La<sub>2</sub>SiN<sub>2</sub>S<sub>2</sub> in P-1 by r²SCAN+rVV10 => calculated direct band gap 2.28 eV
InB<sub>3</sub>O<sub>6</sub> in Pca2<sub>1</sub> by HSE06 => calculated direct band gap 4.27 eV, calculated fundamental gap including spin–orbit effects 3.93 eV
RbBeI3 in C2/m by HSE06 => calculated direct band gap 4.98 eV, calculated fundamental gap including spin–orbit effects 4.72 eV, calculated minimum direct band gap with spin-orbit coupling 4.72 eV
NaZr2V3O12 in R-3c by HSE06 => calculated direct band gap 4.59 eV, calculated fundamental gap including spin–orbit effects 4.42 eV